DFT results

| Formula | Space group | Case | Functional | Atom-projected moment m of the Mn atoms closest to the surface [Bohr magnetons] |
|---|---|---|---|---|
| manganese (110) | I4̄3m, #217 | 2 Mn termination above 2 Mn and Mn | r2SCAN | 3.91 |
| half-Heusler MnIrSb (110) | - | MnIrSb termination above MnIrSb | r2SCAN | 4.09 |